compound; symmetry; functional; result
Cu4Al; C2/m; EAM (force field); "conventional cell volume 128.2 Å³; number of atoms in the cell 10"
alpha-lithium antimonide; -; PBE+D3(BJ); "conventional cell volume 148.1 Å³; number of formula units Z 2"
orthorhombic Ni₆GeSi₅; Pmm2; DFT-PBEsol; conventional cell volume (12 atoms) 139.0 Å³
trigonal FeInIrS₅; P3m1; r²SCAN+rVV10; "conventional cell volume 151.9 Å³; number of formula units Z 1"
MgZn2BeTe4; Pm; HSEsol; "conventional cell volume 220.5 Å³; number of formula units Z 1"
trigonal W₄S₃Se₅; P3m1; PET-OMAD-S+D3(BJ) (machine-learned potential); "conventional cell volume 215.1 Å³; number of formula units Z 1"
AlBN2; P-4m2; SCAN+rVV10; conventional cell volume (Z = 2) 63.74 Å³
orthorhombic HfMoSi; Pnma; PET-OMAD-S (machine-learned potential); "conventional cell volume 194.3 Å³; number of formula units Z 4"
trigonal TiTa₂W₃; P3̄m1; DFT-PBEsol; "conventional cell volume (Z = 1) 97.39 Å³; volume per atom 16.23 Å³"
monoclinic PtNi₃Ge₄; Pm; PET-OMat-S (machine-learned potential); "conventional cell volume (8 atoms) 116.2 Å³; volume per atom 14.52 Å³"
tetragonal TaTiRu₂; P4/mmm; PET-OMat-S (machine-learned potential); conventional cell volume (4 atoms) 61.06 Å³
orthorhombic Sc₃As₂S; Immm; DFT-PBEsol; conventional cell volume (Z = 2) 226.9 Å³
trigonal Al₃P₂As; P3m1; revPBE+D3(BJ); conventional cell volume (6 atoms) 124.7 Å³
RbAg3Te2; C2/m; r²SCAN+rVV10; "conventional cell volume 673.4 Å³; number of atoms in the cell 24"
tetragonal Sc₃IrRuTl; I4/mmm; HISS; conventional cell volume (24 atoms) 442.7 Å³
monoclinic niobium pentoxide (Nb₂O₅); C2; DFT (r2SCAN); conventional cell volume (Z = 4) 392.6 Å³